Formula & Symmetry & Functional & Remark & Result \\
\hline
NbW2MoSi8 & Cmmm & PET-OMat-S (machine-learned potential) & - & unit cell volume (Z = 2) 334.4 Å³ \\
GaIn$_{5}$N$_{6}$ & P3m1, No. 156 & PET-MAD-S 1.6 (machine-learned potential) & - & unit-cell volume (12 atoms) 178.3 Å³; volume per atom 14.86 Å³ \\
Cu$_{2}$Zn$_{2}$Ga & P3m1, No. 156 & DFT (r2SCAN) & - & unit cell volume (5 atoms) 71.05 Å³; volume per atom 14.21 Å³ \\
ScVNO & R3m & DFT (PBEsol) & doubtful & unit-cell volume (hexagonal axes, Z = 3) 116.4 Å³ \\
ZrI4 & P2/c & PET-MAD-S 1.6+D3(BJ) (machine-learned potential) & - & unit cell volume 401.6 Å³; number of formula units Z 2 \\
SiGe & Pmna & Tersoff (force field) & - & unit cell volume (8 atoms) 170.2 Å³ \\
ordered Rb$_{0.5}$K$_{0.5}$HI$_{2}$ & I222, No. 23 & optB88-vdW & - & unit-cell volume (16 atoms) 570.9 Å³; volume per atom 35.68 Å³ \\
MnFe$_{3}$PdNi$_{3}$ & P4mm, No. 99 & PET-OMat-S (machine-learned potential) & - & unit cell volume 97.14 Å³; number of atoms in the cell 8; volume per atom 12.14 Å³ \\